## FePd2Be3 (space group P4/mmm)
LDA results
remark: the magnetic order is undecided
net magnetic moment per f.u.: 0.00 Bohr magnetons

## PbBi4Te7 (space group P-3m1)
r²SCAN+rVV10 results
net magnetic moment per f.u.: 0.00 Bohr magnetons

## double perovskite LiLa2SbO6
r²SCAN results
net magnetic moment per f.u.: 0.00 Bohr magnetons

## NaAlGe2O6 (space group R3)
r²SCAN results
net magnetic moment per f.u.: 0.00 Bohr magnetons

## BaIr (space group R-3m)
GGA-PBEsol results
remark: doubtful
net magnetic moment per f.u.: 0.35 Bohr magnetons

## LuCoSi3 (space group Cmmm)
r²SCAN results
net magnetic moment per f.u.: 0.00 Bohr magnetons

## MgNbF6 (space group P-1)
r²SCAN results
net magnetic moment per f.u.: 1.00 Bohr magnetons

## CaAu2Ga (space group Pnma)
r²SCAN results
net magnetic moment per f.u.: 0.00 Bohr magnetons